Simulation summary

We ran r2SCAN meta-GGA on BaCaRu2O6 in P3m1, no. 156 and found that its unit cell volume is 141.1 Å³ and its number of formula units Z is 1.

When CsAlF4 in P4/mmm is calculated with DFT-LDA, the unit cell volume (6 atoms) is 85.00 Å³.

When CuTa3O8 in P-1, no. 2 is calculated with r2SCAN meta-GGA, the unit cell volume (Z = 2) is 326.9 Å³ and the volume per atom is 13.62 Å³.

We ran r2SCAN meta-GGA on rhombohedral germanium monotelluride and found that its unit cell volume (hexagonal axes) is 167.8 Å³ and its number of atoms in the cell is 6.

When BaLuGaSe4 in Pnma, no. 62 is calculated with r2SCAN+rVV10, the unit cell volume is 878.4 Å³ and the number of atoms in the cell is 28.

When Ag4Co in Ibam is calculated with r2SCAN meta-GGA, the unit cell volume (Z = 4) is 330.1 Å³.

We ran MACE-MPA-0 (machine-learned potential) on PbSrHf2O6 in P4/mmm, no. 123 and found that its unit cell volume (10 atoms) is 142.8 Å³.

We ran r2SCAN meta-GGA on Pt3Sn2Sb in Cmcm, no. 63 and found that its unit cell volume (24 atoms) is 490.6 Å³.

We ran HSE06 hybrid DFT on GaIn2B2As5 in Cm and found that its unit cell volume (20 atoms) is 412.2 Å³.

When B3 aluminium phosphide is calculated with PET-MAD-S 1.6 (machine-learned potential), the unit cell volume is 164.2 Å³ and the number of atoms in the cell is 8.

We ran GGA-PBE on CoRu3Si8 in R-3m and found that its unit cell volume (hexagonal axes, Z = 3) is 522.9 Å³.

When Ti2Mo2N3 in I4/mmm, no. 139 is calculated with GGA-PBEsol, the unit cell volume (14 atoms) is 146.7 Å³.

We ran r2SCAN meta-GGA on LuMn5Bi6 in P-3m1, no. 164 and found that its unit cell volume is 304.1 Å³ and its number of formula units Z is 1.

We ran PET-OMat-S (machine-learned potential) on SiTa in I-4m2, no. 119 and found that its unit cell volume is 67.31 Å³, its number of atoms in the cell is 4 and its volume per atom is 16.83 Å³.

We ran GGA-PBEsol on Ta4W3Ru in C2/m, no. 12 and found that its unit cell volume is 521.0 Å³ and its number of formula units Z is 4.

We ran GGA-PBE on Ge3SSeTe in P3m1, no. 156 and found that its unit cell volume (6 atoms) is 145.1 Å³.